| Crystal | Symmetry | Functional | Result |
|---|---|---|---|
| Sc3Zn2Sn | Cmmm | DFT-r2SCAN | per-atom electron population of the occupied Sc(3d) states 2.1; Sc 3d-band center vs. EF (occupied states) -1.71 eV; per-atom electron population of the occupied Zn(3d) states 9.9; Zn 3d-band center vs. EF (occupied states) -7.37 eV; per-atom electron population of the occupied Sn(5s) states 1.4; Sn 5s-band center vs. EF (occupied states) -8.10 eV |
| RuFe₂Ba₃O₉ | P6₃mc, #186 | r²SCAN+U | per-atom electron population of the occupied Ba(5p) states 5.9; Ba 5p-band center vs. EF (occupied states) -11.01 eV; per-atom electron population of the occupied Fe(3d) states 5.7; Fe 3d-band center vs. EF (occupied states) -5.57 eV; per-atom electron population of the occupied Ru(4d) states 5.5; Ru 4d-band center vs. EF (occupied states) -4.74 eV |
| Zr2Fe2In | Cmmm | DFT-r2SCAN | per-atom electron population of the occupied In(5p) states 2.4; In 5p-band center vs. EF (occupied states) -2.49 eV |
| ScPd12Sn3 | P4/mmm | DFT-r2SCAN | per-atom electron population of the occupied Sc(3d) states 1.7; Sc 3d-band center vs. EF (occupied states) -2.52 eV; per-atom electron population of the occupied Pd(4d) states 9.4; Pd 4d-band center vs. EF (occupied states) -2.75 eV; per-atom electron population of the occupied Sn(5s) states 1.4; Sn 5s-band center vs. EF (occupied states) -7.55 eV |
| La₃Li₄Ge₄ | Immm, #71 | DFT-r2SCAN | per-atom electron population of the occupied La(5d) states 2.1; La 5d-band center vs. EF (occupied states) -1.68 eV; per-atom electron population of the occupied La(4f) states 0.1; La 4f-band center vs. EF (occupied states) -0.95 eV; per-atom electron population of the occupied Ge(4s) states 1.4; Ge 4s-band center vs. EF (occupied states) -7.56 eV |
| FePt4Zn3 | Pmma | DFT-r2SCAN | per-atom electron population of the occupied Fe(3d) states 6.4; Fe 3d-band center vs. EF (occupied states) -3.90 eV; per-atom electron population of the occupied Pt(5d) states 9.2; Pt 5d-band center vs. EF (occupied states) -3.50 eV; per-atom electron population of the occupied Zn(3d) states 10; Zn 3d-band center vs. EF (occupied states) -7.44 eV |
| Rh₃Ta₂Mg | P4/mmm, #123 | DFT-r2SCAN | per-atom electron population of the occupied Ta(5d) states 3.8; Ta 5d-band center vs. EF (occupied states) -3.05 eV; per-atom electron population of the occupied Rh(4d) states 8.4; Rh 4d-band center vs. EF (occupied states) -3.16 eV |
| Y2AuGa | P4/mmm | DFT-r2SCAN | per-atom electron population of the occupied Ga(4p) states 2.4; Ga 4p-band center vs. EF (occupied states) -1.92 eV |
| Rb3HgNp3S8 | C2/m | r²SCAN+rVV10 | per-atom electron population of the occupied Rb(4p) states 6.0; Rb 4p-band center vs. EF (occupied states) -11.50 eV; per-atom electron population of the occupied Hg(5d) states 9.9; Hg 5d-band center vs. EF (occupied states) -7.01 eV; per-atom electron population of the occupied Np(6d) states 2.1; per-atom electron population of the occupied Np(5f) states 4.0 |
| Zr2Cu4GaAl | P-3m1 | DFT-r2SCAN | per-atom electron population of the occupied Ga(4p) states 2.8; Ga 4p-band center vs. EF (occupied states) -3.01 eV; per-atom electron population of the occupied Al(3p) states 2.7; Al 3p-band center vs. EF (occupied states) -2.96 eV |
| Bi₂La₄N₂S | C2/m, #12 | r²SCAN+rVV10 | per-atom electron population of the occupied La(5d) states 1.6; La 5d-band center vs. EF (occupied states) -2.84 eV; per-atom electron population of the occupied La(4f) states 0.2; La 4f-band center vs. EF (occupied states) -2.12 eV; per-atom electron population of the occupied Bi(6s) states 1.7; Bi 6s-band center vs. EF (occupied states) -10.52 eV |
| Al₂GaY | Cmcm, #63 | DFT-r2SCAN | per-atom electron population of the occupied Al(3p) states 2.1; Al 3p-band center vs. EF (occupied states) -2.95 eV |
| Co₆P₇O₂₄ | P2₁/m, #11 | r²SCAN+U | per-atom electron population of the occupied Co(3d) states 7.1; Co 3d-band center vs. EF (occupied states) -2.94 eV; per-atom electron population of the occupied P(3p) states 1.1; P 3p-band center vs. EF (occupied states) -6.29 eV; per-atom electron population of the occupied O(2p) states 5.1; O 2p-band center vs. EF (occupied states) -3.87 eV |
| Sc₈Ge₃Te₄Se | R3̄m, #166 | DFT-r2SCAN | per-atom electron population of the occupied Te(5s) states 1.7; Te 5s-band center vs. EF (occupied states) -12.33 eV; per-atom electron population of the occupied Te(5p) states 4.7; Te 5p-band center vs. EF (occupied states) -3.94 eV; per-atom electron population of the occupied Se(4p) states 4.8; Se 4p-band center vs. EF (occupied states) -4.90 eV |
| LaCu3Si | I4mm | DFT-r2SCAN | per-atom electron population of the occupied Si(3p) states 3.4; Si 3p-band center vs. EF (occupied states) -2.97 eV |
| SnMg₂Br₆ | P3̄1m, #162 | r²SCAN+rVV10 | per-atom electron population of the occupied Sn(5s) states 2.0; mean energy of the filled tin 5s states measured from the valence band edge -5.03 eV; per-atom electron population of the occupied Sn(5p) states 1.5; per-atom electron population of the occupied Br(4p) states 5.6; mean energy of the filled bromine 4p states measured from the valence band edge -2.73 eV |
| sodium tetratellurite (Na₂Te₄O₉) | P1̄, #2 | DFT-r2SCAN | per-atom electron population of the occupied Te(5s) states 1.4; mean energy of the filled tellurium 5s states measured from the valence band edge -8.23 eV; per-atom electron population of the occupied Te(5p) states 1.9; mean energy of the filled tellurium 5p states measured from the valence band edge -4.30 eV; per-atom electron population of the occupied O(2p) states 5.0; mean energy of the filled oxygen 2p states measured from the valence band edge -2.66 eV |
| Y3Zr3TaN8 | R-3m | DFT-r2SCAN | per-atom electron population of the occupied N(2p) states 4.1; N 2p-band center vs. EF (occupied states) -4.12 eV |
| AuAgCuPt | P4mm, #99 | DFT-r2SCAN | per-atom electron population of the occupied Au(5d) states 9.8; Au 5d-band center vs. EF (occupied states) -4.52 eV |
| Bi₂PtCs₅ | R3̄m, #166 | r²SCAN+rVV10 | per-atom electron population of the occupied Bi(6p) states 4.4; Bi 6p-band center vs. EF (occupied states) -1.25 eV |
| Pd₃Sr₂Sb₂As | Immm, #71 | DFT-r2SCAN | per-atom electron population of the occupied Pd(4d) states 9.5; Pd 4d-band center vs. EF (occupied states) -3.04 eV; per-atom electron population of the occupied Sb(5s) states 1.6; Sb 5s-band center vs. EF (occupied states) -9.80 eV; per-atom electron population of the occupied Sb(5p) states 3.7; Sb 5p-band center vs. EF (occupied states) -3.36 eV |
| C16H8F4I2N2O2 | P-1 | r²SCAN+rVV10 | per-atom electron population of the occupied C(2p) states 2.5; mean energy of the filled carbon 2p states measured from the valence band edge -5.72 eV; per-atom electron population of the occupied H(1s) states 0.6; mean energy of the filled hydrogen 1s states measured from the valence band edge -6.58 eV; per-atom electron population of the occupied O(2p) states 4.5; mean energy of the filled oxygen 2p states measured from the valence band edge -3.03 eV |
| Zn₅CuCa₂ | Cmcm, #63 | DFT-r2SCAN | per-atom electron population of the occupied Cu(3d) states 9.9; Cu 3d-band center vs. EF (occupied states) -2.87 eV; per-atom electron population of the occupied Zn(3d) states 10; Zn 3d-band center vs. EF (occupied states) -7.44 eV |
| Mn2WAl | Fm-3m | DFT-r2SCAN | per-atom electron population of the occupied Mn(3d) states 5.7; Mn 3d-band center vs. EF (occupied states) -2.84 eV; per-atom electron population of the occupied W(5d) states 5.1; W 5d-band center vs. EF (occupied states) -2.87 eV; per-atom electron population of the occupied Al(3p) states 2.7; Al 3p-band center vs. EF (occupied states) -3.54 eV |